Mg2HgZnO4 (I4mm, no. 107) by GGA-PBE -> unit cell volume 377.8 Å³, number of formula units Z 4, volume per atom 11.81 Å³
Tl2AlF5 (Cmcm, no. 63) by r²SCAN -> conventional cell volume 583.4 Å³, number of formula units Z 4, volume per atom 18.23 Å³
Rb2H7P3O9 (P-1, no. 2) by r²SCAN -> volume of the conventional unit cell 573.7 Å³, number of atoms in the cell 42, volume per atom 13.66 Å³
BaSrZnTeO6 (F-43m, no. 216) by r2SCAN0+SOC -> unit cell volume (40 atoms) 512.4 Å³